First-principles data

r²SCANh run on rutile hafnia in P42/mnm, no. 136 finished: unit cell volume = 75.06 Å³, number of formula units Z = 2
DFT-r2SCAN run on GeZnO2 in Cmmm finished: volume of the conventional unit cell = 239.6 Å³, number of formula units Z = 4
HSE06+D3 run on monoclinic CeMoO4Cl in Pc, no. 7 (remark: D3 may have made this false) finished: unit cell volume = 428.7 Å³, number of atoms in the cell = 28, volume per atom = 15.31 Å³
BLYP run on orthorhombic SrCaNi2C2 in Fmmm, no. 69 finished: unit cell volume (48 atoms) = 841.6 Å³
SevenNet-l3i5 (machine-learned potential) run on Pb4SSeTe2 in P4/mmm finished: cell volume V (8 atoms) = 257.8 Å³, volume per atom = 32.22 Å³
r²SCAN+rVV10 run on cubic Mg2Sn3Se6S2 in P213, no. 198 finished: conventional cell volume = 1301 Å³, number of atoms in the cell = 52
PET-MAD-S 1.6 (machine-learned potential) run on cubic Cs2RbAgF6 in Fm-3m, no. 225 finished: unit cell volume (40 atoms) = 837.1 Å³
DFT-r2SCAN run on hexagonal SrCu6Ga4 in P-6m2, no. 187 finished: volume of the conventional unit cell (Z = 1) = 169.3 Å³
BEEF-vdW run on ThCr2Si2-type BaPd2As2 in I4/mmm, no. 139 finished: unit cell volume = 220.4 Å³, number of formula units Z = 2, volume per atom = 22.04 Å³
DFT-r2SCAN run on trigonal Rb2Ba3Ta2W2O15 in P-3m1, no. 164 finished: unit-cell volume = 353.3 Å³, number of formula units Z = 1, volume per atom = 14.72 Å³
BEEF-vdW run on tetragonal Ba2LaNbO6 in I4/m, no. 87 finished: cell volume = 331.3 Å³, number of atoms in the cell = 20, volume per atom = 16.57 Å³
DFT-PBEsol run on tetragonal HfZrAg in P4/nmm, no. 129 finished: unit cell volume (6 atoms) = 121.1 Å³, volume per atom = 20.18 Å³
DFT-r2SCAN run on orthorhombic La11Rh4Ga9 in Cmmm, no. 65 finished: cell volume V = 1194 Å³, number of atoms in the cell = 48
DFT-r2SCAN run on orthorhombic TiMoN2 in Pmmn, no. 59 finished: unit cell volume = 77.28 Å³, number of atoms in the cell = 8
DFT-r2SCAN run on 1144-type RbSrFe4As4 finished: unit cell volume (Z = 1) = 213.7 Å³
DFT-HSE06 run on CoSi in Pnma finished: unit-cell volume = 89.10 Å³, number of atoms in the cell = 8